Simulation summary

| Crystal | Space group | Functional | Result |
|---|---|---|---|
| Y5SbTe4 | I4/mmm | r²SCAN | volume of the conventional unit cell 588.8 Å³; number of formula units Z 2; volume per atom 29.44 Å³ |
| ScLaC2 | P-1 | r2SCAN+rVV10 | unit cell volume 273.9 Å³; number of atoms in the cell 16; volume per atom 17.12 Å³ |
| Ir5Mn | Amm2 | r²SCAN | unit-cell volume 168.6 Å³; number of formula units Z 2; volume per atom 14.05 Å³ |
| C3O3N3Cl3 | R-3c | r2SCAN+D4 | cell volume (hexagonal axes) 1192 Å³; number of formula units Z 6 |